DFT results

Mn2HgS2Te [Imm2] was studied in HLE16 (remark: not the ground state), where its highest spin magnetic moment among all atomic sites equals 4.553 μB. Na3Mn2BiO6 [C2] (biaxial ε∥ = +2.25%, (001) plane) was studied in PBEsol, where its highest spin magnetic moment among all atomic sites equals 3.479 μB, its total energy per atom referenced to zero strain equals 8.089 meV/atom and its average of the two in-plane principal stresses (tension taken as positive) equals 4.858 GPa. Mn2SnSe4 [P2/m] was studied in r2SCAN, where its highest spin magnetic moment among all atomic sites equals 4.463 μB. Within SCAN, TiNiPb [F-43m] (on the lattice of TiPtPb) is found to have a highest spin magnetic moment among all atomic sites of 0.000 μB.